1. monoclinic Ag3Cd2BiO6 (space group C2/m): r²SCAN unit cell volume (Z = 2) 376.7 Å³
2. cubic Rn (space group Fm-3m): HSE06+D3 unit cell volume 308.8 Å³, number of atoms in the cell 4
3. hexagonal LaCu2Ga3 (space group P6/mmm): HSE unit cell volume 105.9 Å³, number of formula units Z 1
4. monoclinic Co5Ga (space group C2/m): r²SCAN unit cell volume (Z = 2) 135.6 Å³
5. hexagonal scandium oxysulphide (space group P63/mmc): r²SCAN unit cell volume (10 atoms) 135.2 Å³
6. Ag5PS4Cl2 (space group Amm2): r²SCAN unit cell volume 516.9 Å³, number of formula units Z 2
7. RbOsO4 (space group I41/a): r²SCAN unit cell volume 453.6 Å³, number of formula units Z 4
8. PdPt7Sn (space group Imm2): SCAN+rVV10 unit cell volume 272.3 Å³, number of atoms in the cell 18
9. tetragonal ordered CdSe0.2Te0.8 (space group I-4m2): GGA-PBEsol unit cell volume 657.7 Å³, number of atoms in the cell 20, volume per atom 32.89 Å³
10. monoclinic Li3B2O4F (space group P21): r²SCAN unit cell volume 187.8 Å³, number of formula units Z 2
11. tetragonal CaAg2Se2 (space group I4/mmm): PET-OMat-S (machine-learned potential) unit cell volume 227.8 Å³, number of formula units Z 2
12. trigonal BaPb2Cl6 (space group P-31m): r²SCAN unit cell volume 314.8 Å³, number of atoms in the cell 9
13. hexagonal SrBeSi (space group P63/mmc): r2SCAN+rVV10 unit cell volume (6 atoms) 128.8 Å³
14. ZnPb3Se4 (space group Pm-3m): r2SCAN+SOC unit cell volume 216.2 Å³, number of formula units Z 1
15. triclinic BeAl2Te3Se (space group P1): PET-OMAD-S (machine-learned potential) unit cell volume (7 atoms) 185.8 Å³, volume per atom 26.54 Å³
16. shandite Co3Sn2S2: DFT-LDA unit cell volume (hexagonal axes, Z = 3) 309.0 Å³
17. orthorhombic ZrGe2SiO8 (space group Pmmm): SevenNet-l3i5 (machine-learned potential) unit cell volume 124.4 Å³, number of formula units Z 1, volume per atom 10.37 Å³
18. tetragonal AgCu8 (space group I4/mmm): GGA-PBEsol unit cell volume 215.7 Å³, number of formula units Z 2
19. tetragonal Cs2PbSnBr6 (space group P4/mmm): GGA-PBE unit cell volume (10 atoms) 422.8 Å³
20. orthorhombic Ti5Sb (space group Cmmm): GGA-PBEsol unit cell volume (Z = 2) 205.6 Å³
21. HfNb3Se2 (space group Cm): r2SCAN+rVV10 unit cell volume (Z = 6) 715.3 Å³
22. monoclinic Ti2MoAs5 (space group Cm): r2SCAN+rVV10 unit cell volume (Z = 4) 559.0 Å³
23. triclinic KNO (space group P-1): r2SCANh unit cell volume (Z = 2) 94.38 Å³, volume per atom 15.73 Å³
24. gallium(III) antimonide: PET-MAD-S 1.6 (machine-learned potential) unit cell volume 231.3 Å³, number of formula units Z 4
25. trigonal Ta4NbWC3 (space group P3m1): GGA-PBEsol unit cell volume (9 atoms) 120.7 Å³
26. tetragonal NbTaGe (space group I4/mmm): PET-OMat-S (machine-learned potential) unit cell volume (Z = 4) 210.8 Å³
27. cubic elemental lithium (space group Im-3m): GGA-PBE unit cell volume 40.59 Å³, number of atoms in the cell 2
28. tetragonal AgFeSb (space group P4/nmm): r²SCAN unit cell volume 112.0 Å³, number of formula units Z 2
29. Pb3S2Se (space group P-3m1): GGA-PBEsol unit cell volume (6 atoms) 159.3 Å³
30. orthorhombic TaNiGa (space group Cmcm): r²SCAN unit cell volume (Z = 4) 169.9 Å³, volume per atom 14.15 Å³
31. Sc3Sb2Se (space group Immm): optB88-vdW unit cell volume (12 atoms) 287.9 Å³
32. rhombohedral Si2CrMo2N5 (space group R3m): GGA-PBEsol (remark: not the ground state) unit cell volume (hexagonal axes) 262.0 Å³, number of atoms in the cell 30, volume per atom 8.732 Å³